{"formula": "VCaNaO4", "sg": "Cmcm, orthorhombic", "xc": "hybrid DFT (HSE06)", "theoretical band gap [eV]": 5.32}
{"formula": "K2CsB4PO10", "sg": "P-1, triclinic", "xc": "DFT (r2SCAN)", "energy above hull [meV/atom]": 0.0, "cohesive energy [eV/atom]": 5.83, "density [g/cm³]": 2.98}
{"formula": "La6AsP3Se2", "sg": "C2, monoclinic", "case": "(100) in-plane biaxial strain of +1.6%", "xc": "DFT (r2SCAN)", "lowest optical phonon at the zone centre (negative if imaginary) [cm⁻¹]": 90.18}
{"formula": "AuLa4Te3", "sg": "Pm-3m, cubic", "xc": "r2SCAN+rVV10", "shear modulus [GPa]": 25, "Young's modulus [GPa]": 66}
{"formula": "M-NbYO4", "case": "neutral O monovacancy, 8f (0.25, 0.47, 0.2), under oxygen-rich growth conditions", "xc": "DFT (r2SCAN)", "formation energy [eV]": 6.11}
{"formula": "PbPt5Si", "sg": "P4/mmm, tetragonal", "case": "neutral Pt monovacancy (11-fold site), 28-atom host supercell", "xc": "DFT-PBEsol", "density of states within about 0.4 eV of the Fermi level [states/eV per atom]": 0.246}
{"formula": "CoAl(110) on TaB(101) (CrB structure)", "xc": "r2SCAN+rVV10", "work of separation [J/m²]": 4.07, "work of adhesion (at most twice the metal's surface energy) [J/m²]": 4.07, "contact angle [degrees]": 59, "spacing [Å]": 1.68}
{"formula": "Na3TlCl4", "sg": "Pmmm", "xc": "r2SCAN+rVV10", "formation energy [eV/atom]": -1.86}
{"formula": "CrLaO4", "sg": "P21/c, monoclinic", "xc": "hybrid DFT (HSE06)", "sizes of the largest moments within atomic spheres (Cr) [μB]": 0.77}
{"formula": "GaPt2Mg4Ge", "sg": "P-6m2, hexagonal", "xc": "DFT (r2SCAN)", "formation energy [eV/atom]": -0.67}
{"formula": "Ba2SrSO6", "sg": "Fm-3m", "case": "at 4.5 GPa", "xc": "sX-LDA", "theoretical band gap [eV]": 5.68}
{"formula": "MgV2O10P2", "sg": "C2/m, monoclinic", "case": "600 K", "xc": "r2SCAN+U", "frequency below which heat is carried (50%) [cm-1]": 87, "frequency below which heat is carried (90%) [cm-1]": 363}